DFT results

Ti-Ta-W-Al compound TiTaWAl in No. 47; HISS; volume of the unit cell 64.66 Å³; number of atoms in the cell 4
Cs-Sr-Bi compound CsSrBi in No. 129; MACE-MPA-0+D3(BJ) (machine-learned potential); volume of the unit cell 281.3 Å³; number of formula units Z 2
ordered Ta0.25Nb0.75N in No. 42; MACE-MPA-0 (machine-learned potential); volume of the unit cell (32 atoms) 349.4 Å³
Mg2HgZnTe4 (magnesium mercury zinc telluride) in No. 156; SCAN; volume of the unit cell 258.9 Å³; number of formula units Z 1
NiZrTe2 in P-3m1; r2SCAN; volume of the unit cell 86.68 Å³; number of formula units Z 1
zinc-blende CdSe; PET-MAD-S 1.6 (machine-learned potential); volume of the unit cell 230.8 Å³; number of formula units Z 4
Hf4BN2 in No. 63; r2SCAN; volume of the unit cell (28 atoms) 380.5 Å³; volume per atom 13.59 Å³
trigonal ZrLi2F6; r2SCAN; volume of the unit cell 98.54 Å³; number of atoms in the cell 9
monoclinic CoGe; PET-MAD-S 1.6 (machine-learned potential); volume of the unit cell (16 atoms) 206.9 Å³
MgGa2Se4 in P-42m; HSE06; volume of the unit cell (Z = 1) 179.0 Å³
Mg6TeS5 in No. 8; HSE06+D3(BJ); volume of the unit cell 567.0 Å³; number of atoms in the cell 24
YAl3In2N6 (yttrium aluminum indium nitride) in No. 156; PBEsol; volume of the unit cell (Z = 1) 128.5 Å³
ordered Ga0.5Al0.5As in No. 186; r²SCAN+D3(BJ); volume of the unit cell (8 atoms) 174.1 Å³; volume per atom 21.77 Å³
CsCl-type BePd; PBE; volume of the unit cell 22.64 Å³; number of atoms in the cell 2
La5PS4 in No. 139; r²SCAN+rVV10; volume of the unit cell (20 atoms) 514.2 Å³
Mo2CuAl9 in P312; r2SCAN; volume of the unit cell 178.5 Å³; number of formula units Z 1
WGeSi in No. 8; PBE; volume of the unit cell 262.2 Å³; number of formula units Z 6
SrCdO2 (strontium cadmium oxide) in No. 141; HSE06; volume of the unit cell 239.8 Å³; number of atoms in the cell 16; volume per atom 14.99 Å³
Ta2WMoSe8 (tantalum tungsten molybdenum selenide) in No. 187; rev-vdW-DF2; volume of the unit cell 256.0 Å³; number of formula units Z 1
TiSc2SiO7 in No. 8; rigid-ion Morse (force field); volume of the unit cell (22 atoms) 274.6 Å³
AlCsGeTe3 in No. 63; r²SCAN+rVV10; volume of the unit cell 830.6 Å³; number of formula units Z 4
Cu-Ag-Au-Al compound Cu2Ag4Au2Al in No. 8; PET-OMat-S (machine-learned potential); volume of the unit cell (Z = 2) 291.7 Å³
ScN (scandium nitride) in No. 136; r2SCAN; volume of the unit cell (8 atoms) 118.5 Å³
ferroelectric TaLiO3 in No. 161; vdW-DF-cx; volume of the unit cell (hexagonal axes) 317.4 Å³; number of atoms in the cell 30; volume per atom 10.58 Å³